First-principles data

V_Cd in rhombohedral ordered Mg0.2Cd0.8S (R3m) (on the 3a site, fractional coordinates 0, 0, 0.8) was studied in r²SCAN+rVV10 with HSE06 band edges (remark: further charges may be stable), where its number of unpaired electrons (q = +2) equals 0.00, its number of unpaired electrons (q = 0) equals 0.00, its number of unpaired electrons (q = -1) equals 1 and its number of unpaired electrons (q = -2) equals 0.00.